Computed values

[r²SCAN] HfCoF6 in R-3, no. 148 (remark: doubtful: the cell isn't fully relaxed): volume of the conventional unit cell (hexagonal axes, 24 atoms) = 381.6 Å³
[rVV10] C20H28Br2O4 in P2_1/c, no. 14: cell volume (Z = 2) = 1015 Å³, volume per atom = 9.395 Å³
[r²SCAN] hexagonal ZnSe: conventional cell volume (Z = 2) = 90.97 Å³, volume per atom = 22.74 Å³
[PBE] Pt3GeSi in Cmcm: conventional cell volume = 317.2 Å³, number of formula units Z = 4, volume per atom = 15.86 Å³
[vdW-DF3-opt2] Co2Ta8SiGe in P422, no. 89: unit cell volume = 189.3 Å³, number of formula units Z = 1, volume per atom = 15.77 Å³
[r2SCAN+rVV10] ZrAg8Te6 in R-3, no. 148: volume of the unit cell (hexagonal axes) = 1103 Å³, number of formula units Z = 3, volume per atom = 24.51 Å³
[r2SCAN+rVV10] Sr2Mg13Zn4 in C2/m: conventional cell volume (Z = 2) = 859.6 Å³, volume per atom = 22.62 Å³
[PET-MAD-S 1.6 (machine-learned potential)] LiNa3S4 in P-6m2, no. 187: unit cell volume = 166.3 Å³, number of formula units Z = 1
[PET-OMat-S (machine-learned potential)] MoWN2 in P6_3/mmc, no. 194: volume of the unit cell = 81.37 Å³, number of formula units Z = 2
[LDA] HgCd3S3Te in Pmm2, no. 25: cell volume V = 210.5 Å³, number of atoms in the cell = 8
[PBE+U] V3TlO2F6 in P2_1/c, no. 14: conventional cell volume = 324.0 Å³, number of atoms in the cell = 24
[PBEsol] NiScSrAs2 in I-4m2, no. 119: unit-cell volume (10 atoms) = 207.1 Å³
[PBE] BaB2Se4 in Cccm, no. 66: volume of the unit cell = 709.8 Å³, number of atoms in the cell = 28
[HSE06] BaZr(BO3)2 in R-3c: cell volume V (hexagonal axes) = 791.4 Å³, number of atoms in the cell = 60
[r²SCAN] B7P4Sb3 in R3m: conventional cell volume (hexagonal axes, Z = 3) = 604.0 Å³
[r²SCAN] CsSiTe2 in I-42m, no. 121: cell volume V (Z = 8) = 1731 Å³